DFT results

CaZn5 (space group P6/mmm), (10-11) surface, ending in half a plane of Zn over CaZn2 / r²SCAN / workfunction 3.66 eV
Y4AuSeS2 (space group P2/m) / r²SCAN / elastic constant C11 127 GPa / elastic constant C12 45.8 GPa / elastic constant C13 64.7 GPa / elastic constant C22 140 GPa / elastic constant C23 67.1 GPa / elastic constant C33 115 GPa